Q: What does DFT (LDA) give for Ca4Ga2Al (R-3m)?
A: The unit cell volume (hexagonal axes) is 540.9 Å³ and the number of formula units Z is 3.

Task: estimate the LDA+U result for Mo2CrS2Se4 (P3m1) (remark: not the ground state; doubtful).
Answer: unit cell volume 168.2 Å³ and number of formula units Z 1

Task: estimate the OFR2 result for NiPt3Al8 (Pm-3m).
Answer: unit cell volume 197.4 Å³ and number of formula units Z 1

Task: estimate the DFT-PBE result for HgZnSSe (P3m1).
Answer: unit cell volume (4 atoms) 100.6 Å³

Task: estimate the DFT (r2SCAN) result for NdZnGa3 (I4mm).
Answer: unit cell volume (10 atoms) 191.6 Å³

Task: estimate the PET-OMat-S+D3(BJ) (machine-learned potential) result for perovskite rubidium manganese trifluoride (Pm-3m) (remark: not the ground state).
Answer: unit cell volume 78.60 Å³, number of atoms in the cell 5 and volume per atom 15.72 Å³

Q: What does MACE-MPA-0 (machine-learned potential) give for TaNb2N (C2/m)?
A: The unit cell volume (8 atoms) is 118.8 Å³.

Task: estimate the r2SCAN+rVV10 result for Y3CrC3 (Cmcm).
Answer: unit cell volume 451.4 Å³ and number of formula units Z 4

Q: What does DFT (r2SCAN) give for calcium sulfite (CaSO3) (P21/c)?
A: The unit cell volume is 261.6 Å³, the number of atoms in the cell is 20 and the volume per atom is 13.08 Å³.

Task: estimate the PET-OMAD-S (machine-learned potential) result for Ti2CN (Pmmn).
Answer: unit cell volume 76.50 Å³ and number of formula units Z 2

Q: What does DFT (r2SCAN) give for NaCa2NSe (P4/mmm)?
A: The unit cell volume is 103.2 Å³ and the number of formula units Z is 1.

Task: estimate the r2SCAN+rVV10 result for BaHfSe3 (Pnma).
Answer: unit cell volume (20 atoms) 541.0 Å³